First-principles data

| crystal | symmetry | case | theory | OH adsorption energy (HSE06+D4) [eV] |
|---|---|---|---|---|
| Mg2MnNb2O8 | C2/c | (100) surface | the study of adsorption in HSE06+D4 (starting from r2SCAN's structures) | 0.35 |